DFT results

crystal, space group, system, functional, result
BaMg₂Ag₂Ga₂, R3̄m, -, r²SCAN, Re(ε) at 633 nm -3.5; ε2 at 633 nm 8.2
FeGa2S4, I-4, -, r²SCAN, number of 3d electrons per iron atom in filled states 6.3; Fe 3d-band center vs. VBM (occupied states) -3.17 eV; number of 4s electrons per gallium atom in filled states 1.0; Ga 4s-band center vs. VBM (occupied states) -8.59 eV; number of 4p electrons per gallium atom in filled states 1.7; number of 3p electrons per sulfur atom in filled states 4.7
RbGaCr₂O₈, C2/m, Cr-site P, r2SCAN with HSE06 band edges, FWHM at room temperature of the luminescence from electron capture by a centre of charge 0 0.64 eV
BaCa, P6₃/mmc, constrained to the BaSr lattice, r²SCAN, phonon-limited basal-plane resistivity at room temperature 61.40 uOhm cm; phonon contribution to the c-axis resistivity at room temperature 80.70 uOhm cm; electron-phonon coupling constant λ 0.338; 300 K electron mean free path 4.885 nm